compound	space group	case	functional	result
triclinic NiTeBr	P-1	-	rev-vdW-DF2	DOS near EF (about ±0.4 eV) 0.788 states/eV per atom
Co2B	I4/mcm	Na substituting for Co, 1 in 16	r2SCAN+rVV10	DOS near EF (about ±0.4 eV) 0.674 states/eV per atom; spin polarisation near the Fermi level -61.52 %; total spin moment per cell 19.3 μB; largest local magnetic moment (spin contribution) 1.528 μB
monoclinic MoPdSe4	P2_1/c	-	BEEF-vdW	DOS near EF (about ±0.4 eV) 0.641 states/eV per atom
monoclinic Zr4VCN4	Cm	Hf_Zr center (site 4 of 4), 1 in every 12 substituted	r2SCAN	DOS near EF (about ±0.4 eV) 0.387 states/eV per atom